Al12Ir7La2 [No. 174] was studied in r²SCAN, where its mean Bader charge (La) equals 1.55 e, its mean Bader charge (Ir) equals -3.70 e and its mean Bader charge (Al) equals 1.90 e.
HfZn4 [No. 74] was studied in r²SCAN, where its mean Bader charge (Hf) equals 1.38 e and its mean Bader charge (Zn) equals -0.35 e.
Within r2SCAN+rVV10, CrTi3Se8 [R-3m] is found to have a mean Bader charge (Cr) of 1.22 e, a mean Bader charge (Ti) of 1.70 e and a mean Bader charge (Se) of -0.79 e.
Within r²SCAN, Al2Au8Mg [No. 2] is found to have a mean Bader charge (Mg) of 1.65 e, a mean Bader charge (Au) of -0.71 e and a mean Bader charge (Al) of 2.02 e.
Within r²SCAN, Hf4MnNiP2 [No. 6] is found to have a mean Bader charge (Hf) of 1.45 e, a mean Bader charge (Mn) of -0.99 e, a mean Bader charge (Ni) of -1.37 e and a mean Bader charge (P) of -1.72 e.
Sc3Ir2 [P-3m1] was studied in r²SCAN, where its mean Bader charge (Sc) equals 1.54 e and its mean Bader charge (Ir) equals -2.30 e.
GeTe3Zr3 [No. 214] was studied in r2SCAN+rVV10, where its mean Bader charge (Zr) equals 1.62 e, its mean Bader charge (Ge) equals -1.84 e and its mean Bader charge (Te) equals -1.00 e.
Ga4La2Ni3Zn [No. 115] was studied in r²SCAN, where its mean Bader charge (La) equals 1.52 e, its mean Bader charge (Ni) equals -0.65 e, its mean Bader charge (Zn) equals -0.19 e and its mean Bader charge (Ga) equals -0.22 e.
Mg4Pt3Zn [No. 139] was studied in r²SCAN, where its mean Bader charge (Mg) equals 1.61 e, its mean Bader charge (Pt) equals -1.97 e and its mean Bader charge (Zn) equals -0.51 e.
Within r²SCAN, AlMnRu2 [No. 225] is found to have a mean Bader charge (Ru) of -1.35 e, a mean Bader charge (Mn) of 0.73 e and a mean Bader charge (Al) of 1.98 e.
BaPt2Si [Pnma] was studied in r²SCAN, where its mean Bader charge (Ba) equals 1.34 e, its mean Bader charge (Pt) equals -1.35 e and its mean Bader charge (Si) equals 1.37 e.
InGaIrO6 [P-31c] was studied in r²SCAN, where its mean Bader charge (In) equals 2.05 e, its mean Bader charge (Ga) equals 2.02 e, its mean Bader charge (Ir) equals 2.29 e and its mean Bader charge (O) equals -1.06 e.
Sr2ScRhO6 [Fm-3m] was studied in r²SCAN, where its mean Bader charge (Sr) equals 1.64 e, its mean Bader charge (Sc) equals 2.06 e, its mean Bader charge (Rh) equals 1.87 e and its mean Bader charge (O) equals -1.20 e.
AgLaO3 [No. 57] was studied in r²SCAN, where its mean Bader charge (Ag) equals 1.13 e, its mean Bader charge (La) equals 2.19 e and its mean Bader charge (O) equals -1.11 e.
Within r²SCAN, Mg6ScY2 [No. 191] is found to have a mean Bader charge (Y) of 0.72 e and a mean Bader charge (Sc) of 0.46 e.
Within r²SCAN, B2BaNaO6Sc [No. 148] is found to have a mean Bader charge (Na) of 0.89 e, a mean Bader charge (Ba) of 1.62 e, a mean Bader charge (Sc) of 2.16 e, a mean Bader charge (B) of 2.40 e and a mean Bader charge (O) of -1.58 e.